DFT results

B2 CoSi, shear strain of +6.75% between the [001] and [110] directions by PBEsol+DMFT → electronic heat capacity coefficient 6.678 mJ/(mol K²) [experiment: unstrained CoSi (P213): Sommerfeld coefficient = 1.3 mJ/(mol K²)]
intermetallic Mn8Co (I4/mmm) by DFT-r2SCAN → energy above the hull (EAH) 34 meV/atom, cohesive energy per atom 3.44 eV/atom, density of states at the Fermi level 0.73 per eV per atom, γ_bare 15.48 mJ/(mol K²), ρ 6.54 g/cc
intermetallic VGaAl (I4/mmm) by DFT-r2SCAN → cohesive energy per atom 3.95 eV/atom, density of states at the Fermi level 0.36 per eV per atom, γ_bare 2.52 mJ/(mol K²), ρ 5.37 g/cc
intermetallic NbCo4Pt (F-43m), ε_biax = +3% in the (001) plane by PBEsol+DMFT → electronic heat capacity coefficient 76.62 mJ/(mol K²)
Hf3TaC4 (Pmmm) by DFT-PBEsol → lowest ω_opt(Γ) (< 0 if imaginary) 117.7 1/cm, mean linear thermal expansivity at 300 K 5.303 10⁻⁶/K, Grüneisen constant γ at 300 K 1.690, constant-pressure heat capacity at 300 K 150.96 J/(mol K), entropy (298.15 K) 157.76 J/(mol K)
Mg3BN3 (P4/mmm), external pressure of 10 GPa by PET-OMAD-S (machine-learned potential) → entropy (298.15 K) 94.71 J/(mol K)
GeSi9 (I-4) by PET-OMAD-S (machine-learned potential) → lowest ω_opt(Γ) (< 0 if imaginary) 140.2 1/cm, mean linear thermal expansivity at 300 K 2.043 10⁻⁶/K, Grüneisen constant γ at 300 K 0.314, constant-pressure heat capacity at 300 K 204.1 J/(mol K), entropy (298.15 K) 213.0 J/(mol K)
a-Al0.39Zn0.35In0.26O1.325 by r2SCAN+rVV10 (remark: a learned potential made the glass) → phonon entropy Sph (T = 300 K) 2.30 k_B per atom, zero-point energy 72.1 meV/atom
La4NiGe2 (P21/m) by DFT-r2SCAN → energy above the hull (EAH) 89 meV/atom, cohesive energy per atom 4.66 eV/atom, density of states at the Fermi level 0.47 per eV per atom, γ_bare 7.77 mJ/(mol K²), ρ 6.40 g/cc
2H-CuAlO2 (P6_3/mmc) by r2SCAN+U, quasi-harmonic to first order, at constant pressure, with the electrons' part, if any → heat capacity at constant pressure at 300 K (r2SCAN+U) 71.2 J/(mol K)
TiRhCuSn (F-43m) by PBEsol+DMFT → electronic heat capacity coefficient 3.052 mJ/(mol K²)
Y3MgAl8 (P3m1) by DFT-r2SCAN → energy above the hull (EAH) 32 meV/atom, cohesive energy per atom 3.99 eV/atom, density of states at the Fermi level 0.55 per eV per atom, γ_bare 15.6 mJ/(mol K²), ρ 3.55 g/cc
magnesium zinc tin selenide (MgZnSnSe4) (I-4) by r2SCAN+rVV10 → constant-volume heat capacity at 50 K 62.3 J/(mol K), constant-volume heat capacity at 100 K 114.8 J/(mol K), constant-volume heat capacity at 200 K 154.0 J/(mol K), constant-volume heat capacity at 298 K 164.5 J/(mol K), constant-volume heat capacity at 600 K 172.2 J/(mol K), constant-volume heat capacity at 1000 K 173.6 J/(mol K)
lanthanum indium silicide (La4InSi3) (Pmm2) by DFT-r2SCAN → energy above the hull (EAH) 29 meV/atom, cohesive energy per atom 4.76 eV/atom, density of states at the Fermi level 0.54 per eV per atom, γ_bare 10.16 mJ/(mol K²), ρ 5.65 g/cc
a-Al0.63Si0.32Ti0.05O1.685 by r2SCAN+rVV10 (remark: a learned potential made the glass) → phonon entropy Sph (T = 300 K) 1.65 k_B per atom, zero-point energy 95.0 meV/atom
melt-quenched amorphous Ta–Ti–Ge–O (14.2 at.% Ta, 11.8 at.% Ti, 5 at.% Ge and 69 at.% O) by r2SCAN+rVV10 (remark: a learned potential made the glass) → phonon entropy Sph (T = 300 K) 2.26 k_B per atom, zero-point energy 74.5 meV/atom